Simulation summary

1. NaNiF3 in Pnma, (100) surface, ending in 2 F over Na, from the bulk band edges: r²SCAN+U E<sub>vac</sub> − E<sub>CBM</sub> 2.80 eV
2. ReO<sub>2</sub>F<sub>3</sub> (rhenium dioxide trifluoride) in P2<sub>1</sub>/c, (10-4) facet, terminated by O<sub>0.5</sub>F<sub>0.5</sub> (out of ReO<sub>2</sub>F<sub>2</sub>) over Re<sub>0.5</sub>O<sub>0.5</sub>F<sub>0.5</sub> (out of ReO<sub>2</sub>F<sub>2</sub>), half a layer of F, half a layer of F, Re<sub>0.5</sub>O<sub>1.5</sub>F<sub>1.5</sub> (out of ReO<sub>2</sub>F<sub>2</sub>), ReO<sub>1.5</sub>F<sub>1.5</sub> (out of ReO<sub>2</sub>F<sub>2</sub>) and F, from the bulk band edges: r²SCAN+rVV10 E<sub>vac</sub> − E<sub>CBM</sub> 5.41 eV
3. Fe1 Mn1 O12 V4(010) slab in C2, terminated by 2 O over MnV<sub>2</sub>, from the bulk band edges: DFT-HSE06 E<sub>vac</sub> − E<sub>CBM</sub> 5.24 eV
4. Bi1 In1 Se3(100) slab in Pnma, thickness t = 9.8 Å: DFT-PBEsol E<sub>vac</sub> − E<sub>CBM</sub> 5.14 eV
5. Ga1 In2 P2 Sb1(010) slab in Cm, thickness t = 6.3 Å: DFT-PBEsol E<sub>vac</sub> − E<sub>CBM</sub> 4.66 eV
6. Ag2 F7 In1 Mg1(013) slab in Imma, terminated by 3 F over Ag<sub>3</sub>In, from the bulk band edges: DFT-r2SCAN E<sub>vac</sub> − E<sub>CBM</sub> 4.50 eV
7. Be2SeS in I-42d, (103) surface, ending in half a plane of Be over Se, from the bulk band edges: DFT-HSE06 E<sub>vac</sub> − E<sub>CBM</sub> 3.12 eV
8. Se1 Te2, isolated sheet: r²SCAN+D3(BJ) (remark: doubtful) E<sub>vac</sub> − E<sub>CBM</sub> 4.92 eV
9. Cr1 I1 Se1 in Pmmn, isolated sheet, 1-layer: rVV10 E<sub>vac</sub> − E<sub>CBM</sub> 5.27 eV
10. Ba5 Mo2 N7(111) slab in P-1, terminated by Ba over Ba, N, N, N, 2 Ba, BaN, N, N and Mo, from the bulk band edges: DFT-HSE06 (remark: The ionisation energy lies outside the usual range, so it may be wrong) E<sub>vac</sub> − E<sub>CBM</sub> -0.09 eV
11. Pd2Se3 in Cmcm, sheet, 2 layers: HSE06+D3 E<sub>vac</sub> − E<sub>CBM</sub> 4.28 eV
12. Cs1 Cu1 Se3 U1(010) slab in Cmcm, terminated by Cs over 2 Se, from the bulk band edges: r²SCAN+rVV10 E<sub>vac</sub> − E<sub>CBM</sub> 1.72 eV
13. BaYAuTeSe2 in Cmcm, (001) surface, ending in half a plane of BaAuTe over Se, from the bulk band edges: DFT-HSE06 E<sub>vac</sub> − E<sub>CBM</sub> 3.57 eV
14. Ca1 S1 Se1 Sr1(10-17) slab in R3m, terminated by half a layer of Ca over Se, from the bulk band edges: DFT-HSE06 E<sub>vac</sub> − E<sub>CBM</sub> 1.85 eV
15. CoCl<sub>2</sub>·H<sub>2</sub>O(010) slab in Pna2<sub>1</sub>, terminated by H over O, from the bulk band edges: r²SCAN+U+rVV10 E<sub>vac</sub> − E<sub>CBM</sub> 3.62 eV
16. Hf1 In2 O5, thin film exposing the (001) face, approximately 11 Å thick, indexed in the unit cell of the ordered structure: vdW-DF E<sub>vac</sub> − E<sub>CBM</sub> 4.09 eV
17. Al1 Ge1 O3(0001) slab in P-31m, terminated by Ge over 3 O, from the bulk band edges: DFT-HSE06 E<sub>vac</sub> − E<sub>CBM</sub> 1.80 eV
18. Cd2 Hg1 Se1 Te2(010) slab in Cmc2<sub>1</sub>, terminated by HgTe<sub>2</sub>Se over 2 Cd, from the bulk band edges: DFT-HSE06 E<sub>vac</sub> − E<sub>CBM</sub> 4.74 eV
19. 2-manganese tetraphosphide(010) slab, terminated by P over P and Mn, from the bulk band edges: DFT-HSE06 E<sub>vac</sub> − E<sub>CBM</sub> 4.24 eV
20. Gd1 La15 O24(21-1) slab in C2, terminated by O over 2 O, from the bulk band edges: DFT-r2SCAN E<sub>vac</sub> − E<sub>CBM</sub> 1.35 eV
21. C20H24N2O14Rb2 in P-1, (1-11) surface, ending in H (out of HO2) over O (out of HO), half a plane of H, HO, H (out of HO), 2 O (out of HO2) and H, from the bulk band edges: DFT-HSE06 E<sub>vac</sub> − E<sub>CBM</sub> 3.97 eV
22. Cd1 Mg2 S2 Se1(100) slab in Cmc2<sub>1</sub>, thickness t = 18.5 Å: DFT (LDA) E<sub>vac</sub> − E<sub>CBM</sub> 3.97 eV
23. PtSe<sub>2</sub> (platinum diselenide) in Pbca, (001) facet, terminated by Se over Pt, from the bulk band edges: DFT-HSE06 E<sub>vac</sub> − E<sub>CBM</sub> 3.93 eV
24. Mg2TaN3 in Cmc21, (100) surface, 15.2 Å film: optB86b-vdW E<sub>vac</sub> − E<sub>CBM</sub> 2.22 eV